[SCAN] cubic bismuth monotelluride (BiTe) in Fm-3m: DOS within ~0.2 eV of E_F = 0.707 states/eV per atom, mean Fermi velocity ⟨v_F⟩ = 13.35 10⁵ m/s
[HSE06 hybrid DFT] LiNbO3-type zinc metatitanate in R3c, Be substituting for Zn, 1/8 substitution: substitution energy E_sub = -1.5 eV
[r2SCAN meta-GGA] orthorhombic Ru5 Sc6 Zn1 in Immm: formation energy from the elements = -0.6 eV per atom
[HSE06 hybrid DFT] monoclinic Er2 Na3 Te6 Tm1 in C2/m (remark: 4f levels left out): calculated direct band gap = 2.53 eV, calculated energy gap including spin-orbit interaction = 1.51 eV, calculated minimum direct band gap with spin-orbit coupling = 2.39 eV
[r2SCAN meta-GGA] tetragonal Al2 Ni1 Pt1 in P4/mmm: Ni 3d electron count per atom (filled states) = 9.0, E_F-referenced center of mass of the occupied Ni 3d partial DOS = -2.36 eV, Pt 5d electron count per atom (filled states) = 9.1, E_F-referenced center of mass of the occupied Pt 5d partial DOS = -4.52 eV, Al 3p electron count per atom (filled states) = 2.3, E_F-referenced center of mass of the occupied Al 3p partial DOS = -4.95 eV
[r2SCAN+rVV10] triclinic C12H12O4 in P-1: distance to the convex hull = 235 meV atom⁻¹, atomisation energy per atom = 4.98 eV per atom, D_calc = 1.48 g/cc
[r2SCAN meta-GGA] orthorhombic ordered IrGa0.5Al1.5 in Pmc21: cell volume per atom = 15 Å³/atom
[HSE06 hybrid DFT] Na2NpGeO6 in P42/m: largest magnitude of the magnetisation integrated over one Np-centred atomic sphere = 0.84 μ_B
[HSE06+D3] SiH4 in I-43m (remark: doubtful: two programs disagree under rev-vdW-DF2): cell volume per atom = 14 Å³/atom
[r2SCAN+rVV10] hexagonal Ag1 Nb1 S2 in P63/mmc: cell volume per atom = 19 Å³/atom
[r2SCAN meta-GGA] orthorhombic Al1 B1 O4 Sr1 in Pccn, calculated at 600 K: cubic-to-harmonic force ratio in percent at classical thermal displacements = 20, four-phonon scattering as a percentage of all scattering of heat-carrying phonons = 26, Wigner coherence term as a percentage of total κ_L = 48
[r2SCAN meta-GGA] rhombohedral Eu1 Ge7 Ir3 in R-3c: magnitude of the Eu spin magnetic moment with spin-orbit coupling = 6.62 μ_B
[r2SCAN meta-GGA] trigonal Ba3 Bi2 La1 O9 in P-3m1: calculated energy gap including spin-orbit interaction = 0.00 eV
[r2SCAN+rVV10] cubic ordered Cd0.25Zn0.75Te(210) surface in P-43m, half a layer of Zn termination above Te, from the bulk band edges: CBM depth below vacuum = 3.9 eV
[r2SCAN+rVV10] tetragonal Ga2 Si1 Te1 in I-42d: shortest Ga–Si distance = 2.39 Å, shortest Ga–Te distance = 2.73 Å
[r2SCAN meta-GGA] orthorhombic Co1 Ir1 Si4 Y2 in Amm2: interband imaginary permittivity ε″ at 0.5 eV = 72, interband imaginary permittivity ε″ at 0.75 eV = 37, interband imaginary permittivity ε″ at 1 eV = 26, interband imaginary permittivity ε″ at 1.25 eV = 17, interband imaginary permittivity ε″ at 1.5 eV = 15, interband imaginary permittivity ε″ at 2 eV = 13
[r2SCAN + SOC] rhombohedral Ir1 Ni2 Rh2 in R-3m: nickel orbital moment m_orb for S ∥ c = 0.066 μ_B, Ni orbital moment for magnetization along the a axis = 0.061 μ_B
[r2SCAN with HSE06 band edges] wurtzite ZnO in P63mc, Au on Zn's site: zero-phonon line for hole capture in charge state -1 = 1.64 eV, relaxation energy E_rel (hole capture, initial charge -1) = 0.47 eV, mean phonon energy E_ph for capture of a hole by the -1 charge state = 45 meV, classical activation barrier to radiationless hole capture at a centre of charge -1 = 0.75 eV, emission maximum assuming radiative hole capture by a center of charge -1 = 1.18 eV, photoluminescence linewidth at 300 K for recombination of a valence-band hole with the defect in charge state -1 = 0.41 eV
[r2SCAN meta-GGA] Pd3In in Pm-3m, -0.75% biaxial strain in the (111) plane: lattice parameter along the a axis = 3.988 Å, D_calc = 11.37 g/cc, mean NN distance = 2.806 Å, shortest bond length from In to its first coordination sphere = 2.806 Å, longest In bond length in the first coordination shell = 2.833 Å, strain along the (111) plane normal = 0.678 %
[DFT (PBEsol)] monoclinic Ag2 Al2 Mg1 in C2/m, +3.6% biaxial strain parallel to (001), zero out-of-plane strain: lowest optical phonon frequency at Γ (imaginary shown as negative) = 60.82 1/cm
[r2SCAN meta-GGA] CoGeON in P4/mmm: cell volume per atom = 10 Å³/atom
[r2SCAN meta-GGA] tetragonal Ba2 Ga3 Mn1 Pt4 in P-4m2: DOS(E_F) = 0.44 per eV per atom
[r2SCAN+rVV10] orthorhombic Au1 Pu1 Rb1 Te3 in Cmcm: formation energy from the elements = -1.0 eV per atom
[DFT-LDA] trigonal Cd1 O6 Te1 Ti1 in P312: effective mass of electrons = 0.45 m₀
[DFT-LDA] trigonal Hf1 N3 Ti1 Zr1 in P3m1: DOS within ~0.2 eV of E_F = 0.352 states/eV per atom
[HSE06 hybrid DFT] scheelite-type strontium tungsten oxide: calculated minimum direct band gap = 6.072 eV
[r2SCAN meta-GGA] orthorhombic In1 O6 Pd3 in Cmmm: ε_1 at 633 nm = 12, imaginary part of the relative permittivity at 633 nm = 11
[r2SCAN meta-GGA] Y3Ag2Si3 in Cmcm: μ_0M_s = 0.067 T, spin polarisation at the Fermi level = 21 %
[HSE06 + SOC] tetragonal Ca1 N1 P1 Sr2 in P4/mmm, n-type carriers: peak relaxation-time-normalized power factor at 300 K = 2.8 ×10¹⁰ W/(m K² s), peak relaxation-time-normalized power factor at 600 K = 10 ×10¹⁰ W/(m K² s), peak relaxation-time-normalized power factor at 900 K = 21 ×10¹⁰ W/(m K² s)
[HSE06 hybrid DFT] monoclinic In1 Ir1 O4 in P21/c (remark: doubtful): calculated minimum direct band gap = 0.605 eV
[r2SCAN with HSE06 band edges] barium tetragermanate-type BaSi4O9 in P321, Si interstitial: number of unpaired electrons (q = +4) = 0.00, number of unpaired electrons (q = +3) = 1, number of unpaired electrons (q = +2) = 0.00, number of unpaired electrons (q = 0) = 0.00, number of unpaired electrons (q = -1) = 1, number of unpaired electrons (q = -2) = 0.00
[r2SCAN meta-GGA] trigonal Ca1 Ge2 In2 in P-3m1: interband imaginary permittivity ε″ at 3 eV = 27, interband imaginary permittivity ε″ at 5 eV = 8.1